Computed values

At the r2SCAN+D3(BJ)-ATM level, a two-dimensional (2D) nanosheet of ordered ZrSSe₀.₅Te₀.₅ [Pm] (3 monolayers) shows an E_vac − E_CBM of 5.07 eV. At the r2SCAN meta-GGA level, the (001) surface of Al2Si2O7 [C2/c] (8.8 Å film) shows an E_vac − E_CBM of 1.53 eV.